DFT results

Crystal & Space group & Functional & Remark & Result \\
\hline
hexagonal tungsten carbide (WC) & P6$_{3}$mc & PBE & - & cell volume V 50.69 Å³; number of atoms in the cell 4 \\
SrGaAlSe4 & P4/nbm & MS-PBEl & - & volume of the unit cell 392.7 Å³; number of formula units Z 2; volume per atom 28.05 Å³ \\
orthorhombic Ag2 Li1 Pt5 & Fmmm & PBEsol & doubtful: it relaxed to a cell whose proportions differ from the given one's by over 8% & unit-cell volume (Z = 4) 475.2 Å³ \\
orthorhombic Hf1 Si4 Zr3 & Pmm2 & PET-OMAD-S (machine-learned potential) & - & unit cell volume 140.3 Å³; number of formula units Z 1 \\
hexagonal Al3 Co1 Hf3 Ni2 & P-62m & HSE06 & - & cell volume (Z = 1) 138.6 Å³ \\
orthorhombic Cd1 Cu2 Ge1 S2 Te2 & Fmm2 & PBEsol & - & conventional cell volume 749.7 Å³; number of atoms in the cell 32; volume per atom 23.43 Å³ \\
Ba3Sr & Fm-3m & PBEsol & - & unit-cell volume 901.1 Å³; number of atoms in the cell 16; volume per atom 56.32 Å³ \\
In2P2S2Te5Se & P1 & r2SCAN & - & unit cell volume 393.1 Å³; number of atoms in the cell 12 \\
orthorhombic Be2 Cd3 Se4 Te1 & Imm2 & r2SCAN & - & unit cell volume (20 atoms) 499.4 Å³ \\
trigonal Ru1 V2 & P-3m1 & r²SCAN+D3(BJ) & - & unit cell volume 39.10 Å³; number of atoms in the cell 3 \\
monoclinic Al1 Ca1 Ni3 Zn1 & P2/m & PBEsol & - & unit cell volume (6 atoms) 87.19 Å³; volume per atom 14.53 Å³ \\
trigonal N1 V6 & P-31m & optB88-vdW & - & volume of the conventional unit cell 87.12 Å³; number of formula units Z 1; volume per atom 12.45 Å³ \\
monoclinic Cl1 H1 Na2 O1 & P2$_{1}$/m & MACE-MPA-0 (machine-learned potential) & - & unit cell volume 158.9 Å³; number of atoms in the cell 10 \\
tetragonal Ni4 Ta3 & I4/mmm & r2SCAN & - & volume of the conventional unit cell 191.5 Å³; number of atoms in the cell 14; volume per atom 13.68 Å³ \\
tetragonal Ag1 Cu1 I2 & P-4m2 & PBE & - & conventional cell volume (4 atoms) 129.4 Å³ \\
Mn2Fe3As4 & P42/m & r2SCAN & - & unit cell volume (Z = 2) 282.4 Å³ \\
triclinic Cd4 Mg2 S1 Se5 & P1 & PBEsol & - & unit cell volume (Z = 1) 322.9 Å³ \\
orthorhombic Br2 Cl2 Cs1 F2 K1 Si1 & F222 & PBEsol & - & conventional cell volume 979.3 Å³; number of formula units Z 4 \\
rhombohedral C1 Si3 & R3m & PET-OMAD-S (machine-learned potential) & - & unit cell volume (hexagonal axes) 174.4 Å³; number of formula units Z 3 \\
hexagonal tin (Sn) & P6$_{3}$/mmc & PBE & - & unit cell volume 297.3 Å³; number of atoms in the cell 8; volume per atom 37.17 Å³ \\
cubic Ba2 O6 Se1 Zn1 & Fm-3m & PBEsol & - & unit cell volume (40 atoms) 499.7 Å³; volume per atom 12.49 Å³ \\
NaAu4Pb & F-43m & r2SCAN & - & volume of the conventional unit cell 499.7 Å³; number of formula units Z 4 \\
MgV4O8 & Imm2 & r²SCAN+U & - & cell volume (Z = 2) 290.9 Å³; volume per atom 11.19 Å³ \\
hcp Ag & P63/mmc & mBEEF & - & unit-cell volume 34.98 Å³; number of atoms in the cell 2; volume per atom 17.49 Å³ \\